First-principles data

We ran r2SCAN on Y₃Mn₂N₆ in I4/mmm and found that its real relative permittivity (n² − k²) at 633 nm is 7.8 and its imaginary relative permittivity (2nk) at 633 nm is 5.5.
We ran r2SCAN on ZrPd5P in P4/mmm and found that its real relative permittivity (n² − k²) at 633 nm is 10 and its imaginary relative permittivity (2nk) at 633 nm is 27.
When Sc₅Hf₃N₈ in R3̄m is calculated with r2SCAN, the real relative permittivity (n² − k²) at 633 nm is -2.5 and the imaginary relative permittivity (2nk) at 633 nm is 0.59.
We ran r2SCAN on Y₄MgZn₃ in Pmmm and found that its real relative permittivity (n² − k²) at 633 nm is 0.90 and its imaginary relative permittivity (2nk) at 633 nm is 19.